Calculated properties

Task: estimate the r2SCAN+U result for Ni3TiSb2(PO4)6 [R3, no. 146].
Answer: energy above the ground-state hull 120 meV per atom, crystal density 3.83 g cm⁻³ and formation enthalpy with spin-orbit coupling -2.121 eV per atom

Task: estimate the hybrid DFT (HSE06) result for YMgTa2N5 [Cmcm].
Answer: calculated min. direct gap 1.34 eV, crystal density 8.80 g cm⁻³ and formation energy ΔE_cp relative to the most competing phases 3 meV per atom

Task: estimate the r2SCAN+rVV10 result for P212121 ZnO2H2(001) on P3221 SiO2(01-11).
Answer: shortest distance across the interface 1.64 angstrom

Q: What does r2SCAN + SOC give for MgFeInO4 [Imma, no. 74]?
A: The magnetocrystalline anisotropy coefficient is 0.076 MJ/m³ and the MAE is 0.039 meV per magnetic atom.

Task: estimate the r2SCAN+U result for NiTiTeO6 [P42nm, no. 102].
Answer: heat of formation -1.94 eV per atom

Task: estimate the DFT (r2SCAN) result for YIrSn2 [Cmcm, no. 63].
Answer: volume-normalised absorption cross-section of a small spherical particle in water over 400–700 nm 14 μm²/μm³ and volume-normalised absorption cross-section of a small spherical particle in water over 700–1350 nm 4.7 μm²/μm³

Q: What does DFT (r2SCAN) give for the (100) surface of PtAlSi [F-43m] (ending in half a plane of Pt over AlSi)?
A: The perpendicular relaxation of the outermost platinum atoms away from the slab's central plane is -0.39 angstrom.

Q: What does r2SCAN, against HSE06's band edges give for a fluorine interstitial (F_i) in Ir3Si5 [P21/c, no. 14]?
A: The position of the defect's donor level below E_CBM is 0.74 eV, the acceptor level position above E_v is 0.76 eV and the trap depth of the deepest defect level, relative to the nearest band edge is 0.74 eV.

Q: What does hybrid DFT (HSE06) give for GaSbTe [Pnma, no. 62]?
A: The calculated band gap is 0.66 eV.

Task: estimate the r2SCAN+rVV10 with HSE06 band edges result for Fm-3m Cs2ZrCl6(100) on I-42m Zr3GeO8(001).
Answer: band offset VBM(Cs2ZrCl6) − VBM(Zr3GeO8) 0.82 eV and band offset CBM(Cs2ZrCl6) − CBM(Zr3GeO8) 0.03 eV

Q: What does HSE06 + SOC give for holes in Y2MgGe2 [P4/mbm, no. 127]?
A: The Seebeck coefficient S at room temperature and doping concentration 1e+18 cm⁻³ is 1 μV K⁻¹, the Seebeck coefficient S at room temperature and doping concentration 1e+19 cm⁻³ is 1 μV K⁻¹, the Seebeck coefficient S at room temperature and doping concentration 1e+20 cm⁻³ is 1 μV K⁻¹ and the Seebeck coefficient S at room temperature and doping concentration 1e+21 cm⁻³ is 1 μV K⁻¹.

Q: What does r2SCAN+rVV10 give for Fr2US4 [I4/mmm, no. 139]?
A: The Bader partial charge averaged over Fr sites is 0.83 e, the Bader partial charge averaged over U sites is 2.16 e and the Bader partial charge averaged over S sites is -0.95 e.

Task: estimate the r2SCAN+rVV10 result for As17Si23Te60 glass (remark: a learned potential made the glass; its conductivities tend to be high).
Answer: minimum thermal conductivity κ_min at room temperature from the Cahill model 0.25 W m⁻¹ K⁻¹, Cahill-Pohl lower limit to the thermal conductivity at high T 0.25 W m⁻¹ K⁻¹, longitudinal sound speed c_L 2.24 km s⁻¹ and v_T 1.24 km s⁻¹

Task: estimate the r2SCAN+U and HSE06 result for Pb2CoWO6 [C2/m, no. 12].
Answer: frequency of the strongest IR mode 565 1/cm, highest infrared intensity among the vibrational modes 1285 km/mol, infrared intensity sum 12450 km/mol and highest polar LO phonon frequency 694 1/cm

Task: estimate the DFT (r2SCAN) result for Ta2VPt3 [Pmma, no. 51].
Answer: tantalum electric field gradient (V_zz) 1.83 ×10²¹ V/m², magnitude of the Ta quadrupole coupling constant 140 MHz, highest pure quadrupole resonance frequency of tantalum 29.9 MHz, vanadium electric field gradient (V_zz) 1.76 ×10²¹ V/m² and η of the EFG at V 0.90

Task: estimate the r2SCAN+rVV10 result for C20H22F6S2Sb [P-1, no. 2].
Answer: occupation n_2p per C atom 2.9, occupied C 2p band center relative to the valence band maximum -4.85 eV, occupation n_5s per Sb atom 0.6, occupied Sb 5s band center relative to the valence band maximum -10.01 eV, occupation n_5p per Sb atom 0.8 and occupied Sb 5p band center relative to the valence band maximum -6.90 eV